Compound	Symmetry	Theory	Remark	Total spin moment [μB per formula unit]
hexagonal La2Co2Cl	No. 187	r²SCAN	the magnetic order is undecided	2.57